DFT results

At the DFT-HSE06 level, CsLiPbSe2 (C2/m) shows a volume of the unit cell of 712.8 Å³ and a number of atoms in the cell of 20. According to AM05, D022 VAl$_3$ (I4/mmm) has a volume of the unit cell of 115.2 Å³ and a number of atoms in the cell of 8. According to DFT-r2SCAN, orthorhombic TcCoSi (Pnma) has a volume of the unit cell of 143.5 Å³, a number of formula units Z of 4 and a volume per atom of 11.96 Å³. At the r²SCAN+U level, orthorhombic Ba$_4$Cu$_3$O$_7$ (Cmmm) shows a volume of the unit cell of 467.3 Å³ and a number of atoms in the cell of 28. At the DFT-HSE06 level, orthorhombic KBaInAs$_2$ (Ima2) shows a volume of the unit cell (Z = 4) of 663.2 Å³. At the DFT-r2SCAN level, Mg3WN4 (P2/c) shows a volume of the unit cell (Z = 2) of 162.4 Å³ and a volume per atom of 10.15 Å³. According to DFT-r2SCAN, Ag4Cu5O10 (P-1) has a volume of the unit cell (19 atoms) of 233.1 Å³. According to DFT-PBEsol, tetragonal Sr$_2$GeO$_4$ (I4/mmm) has a volume of the unit cell (14 atoms) of 180.4 Å³. At the DFT-r2SCAN level, orthorhombic Cs$_2$Ir$_2$PtGe$_3$ (Cmcm) shows a volume of the unit cell of 845.4 Å³, a number of atoms in the cell of 32 and a volume per atom of 26.42 Å³. At the MACE-MPA-0 (machine-learned potential) level, tetragonal SrIn$_2$Ag (P4/mmm) shows a volume of the unit cell (Z = 1) of 106.6 Å³. According to OFR2, hexagonal MgS (P6$_3$mc) has a volume of the unit cell of 355.5 Å³, a number of formula units Z of 8 and a volume per atom of 22.22 Å³. According to DFT-r2SCAN, Fe5CoGa2 (Pbam) has a volume of the unit cell (Z = 2) of 193.1 Å³.